Computed values

formula  space group  method  arithmetic mean of the Voigt and Reuss shear moduli [GPa]  Young's modulus E in the Hill approximation [GPa]  elastic stiffness c11 [GPa]  elastic stiffness c12 [GPa]  elastic stiffness c13 [GPa]  elastic stiffness c33 [GPa]
CsKRbLaI6  R3, No. 146  SevenNet-0 (machine-learned potential)  1.44  4.07  8.93  6.51  6.62  8.44